Computed values

r2SCAN run on K2SrZn2O4 (C2/m) finished: unit cell volume (Z = 2) = 303.3 Å³, volume per atom = 16.85 Å³
PET-MAD-S 1.6 (machine-learned potential) run on Al4PSb3 (No. 25) finished: unit cell volume = 216.0 Å³, number of atoms in the cell = 8, volume per atom = 26.99 Å³
r2SCAN run on Sc6Be16Ge7 (Fm-3m) finished: unit-cell volume (116 atoms) = 1476 Å³
r2SCAN run on Ba3AmRu2O9 (P63/mmc) finished: unit cell volume (Z = 2) = 445.8 Å³
r2SCAN+U+rVV10 run on NbFeCl6 (No. 2) finished: unit-cell volume (8 atoms) = 179.4 Å³
r2SCAN run on CaHfN2 (P4/nmm) finished: unit cell volume = 125.6 Å³, number of formula units Z = 2
r2SCAN+rVV10 run on Pb3InS3Br (R3m) finished: unit cell volume (hexagonal axes) = 679.2 Å³, number of formula units Z = 3
r2SCAN run on Ir2Ca2Ge (No. 15) finished: unit-cell volume = 415.0 Å³, number of atoms in the cell = 20, volume per atom = 20.75 Å³
PBEsol run on CuNiIr (No. 107) finished: cell volume V = 72.43 Å³, number of atoms in the cell = 6
PET-OMat-S (machine-learned potential) run on skutterudite Fe4BaSb12 finished: conventional cell volume (Z = 2) = 787.2 Å³
r2SCAN+U run on Cs3NiO2(O2)2 (C2/m) finished: unit cell volume = 929.6 Å³, number of formula units Z = 4, volume per atom = 23.24 Å³
HSE06 run on Ca5Ag (P4/mmm) finished: volume of the unit cell = 226.4 Å³, number of atoms in the cell = 6
PBEsol+D3(BJ) run on Au2In (I4/mmm) finished: conventional cell volume (Z = 2) = 108.1 Å³, volume per atom = 18.02 Å³
PBEsol run on RhTi6Ge (No. 210) finished: volume of the conventional unit cell = 982.4 Å³, number of formula units Z = 8, volume per atom = 15.35 Å³
PBEsol run on GaBa5 (No. 123) finished: unit-cell volume (Z = 1) = 294.5 Å³
MACE-MPA-0 (machine-learned potential) run on Ti2PbSrO6 (No. 121) finished: cell volume V (20 atoms) = 248.3 Å³
PET-OMAD-S (machine-learned potential) run on hawleyite (CdS) finished: unit cell volume = 197.9 Å³, number of formula units Z = 4, volume per atom = 24.74 Å³
r2SCAN+rVV10 run on GeSbSe (C2/m) finished: conventional cell volume (Z = 4) = 339.8 Å³
rMS-RPBEl run on W3V2Nb3 (No. 65) finished: conventional cell volume (16 atoms) = 255.0 Å³, volume per atom = 15.94 Å³
PBEsol run on CuNiTiSi2 (No. 119) finished: unit cell volume = 129.0 Å³, number of atoms in the cell = 10
PBEsol run on ScBSe3 (I-4m2) finished: volume of the conventional unit cell (Z = 2) = 198.6 Å³
MACE-MPA-0 (machine-learned potential) run on Ga3BN2P2 (No. 115) finished: volume of the unit cell (Z = 1) = 110.6 Å³
rev-vdW-DF2 run on Al3Ga2B3N8 (No. 187) finished: unit cell volume (Z = 1) = 213.7 Å³
CHGNet 0.3.0 (machine-learned potential) run on ZrHfO4 (No. 166) finished: unit cell volume (hexagonal axes) = 200.2 Å³, number of atoms in the cell = 18
r2SCAN+rVV10 run on MnS2 (No. 166) finished: volume of the unit cell (hexagonal axes, 9 atoms) = 167.2 Å³
vdW-DF3-opt2 run on Hg3ZnS4 (No. 38) finished: cell volume V = 410.4 Å³, number of atoms in the cell = 16, volume per atom = 25.65 Å³
PBE+D3 run on ZnCd4Te5 (No. 44) finished: cell volume (20 atoms) = 673.7 Å³, volume per atom = 33.68 Å³
r2SCAN run on Al2CaS4 (No. 82) finished: unit-cell volume = 324.2 Å³, number of atoms in the cell = 14
r2SCAN+D3(BJ)-ATM run on CsB2NbO6 (R-3m) finished: volume of the unit cell (hexagonal axes, Z = 3) = 422.5 Å³
SCAN run on SnSc3 (No. 221) finished: unit cell volume = 91.03 Å³, number of formula units Z = 1
PET-OMat-S (machine-learned potential) run on Sc2Pd2Ge (C2/c) finished: unit-cell volume (Z = 4) = 359.1 Å³, volume per atom = 17.95 Å³
r2SCAN run on Zn3Be3S2Se4 (No. 8) finished: volume of the unit cell = 453.0 Å³, number of atoms in the cell = 24